Compound, Symmetry, Method, Remark, Result
YBO3, Cmcm, r2SCAN meta-GGA, -, unit-cell volume (Z = 4) 244.8 Å³
orthorhombic Ba3ZrTi2O9, Pmm2, rigid-ion Morse (force field), doubtful, unit cell volume 203.0 Å³; number of formula units Z 1
rhombohedral Rh4SiP, R-3m, TM, -, "cell volume (hexagonal axes, Z = 3) 254.0 Å³; volume per atom 14.11 Å³"
AlBN2, P3m1, MACE-MPA-0 (machine-learned potential), -, unit-cell volume 33.14 Å³; number of formula units Z 1
Ca2AlGaN2, Pmma, GGA-PBEsol, -, unit-cell volume 187.7 Å³; number of formula units Z 2; volume per atom 15.65 Å³
monoclinic C11H15Cl2NO2, P21, r²SCAN+rVV10, -, unit-cell volume (62 atoms) 605.7 Å³
trigonal SbAlPAs, P3m1, GGA-PBEsol, -, cell volume 105.8 Å³; number of formula units Z 1; volume per atom 26.45 Å³
rhombohedral NiAgCu2, R3m, GGA-PBE, -, unit cell volume (hexagonal axes) 159.0 Å³; number of formula units Z 3
monoclinic Na4Sr2SiAs4, Cc, HSE06 hybrid DFT, -, cell volume 1173 Å³; number of atoms in the cell 44; volume per atom 26.65 Å³
monoclinic CoNi3GeSi3, Pm, PET-OMat-S (machine-learned potential), -, unit cell volume 99.16 Å³; number of formula units Z 1
cubic double perovskite Ba2ZnWO6, -, r²SCAN0, -, volume of the unit cell 528.4 Å³; number of formula units Z 4
orthorhombic ScGa2Al4P7, Imm2, GGA-PBEsol, -, unit cell volume 589.5 Å³; number of formula units Z 2; volume per atom 21.05 Å³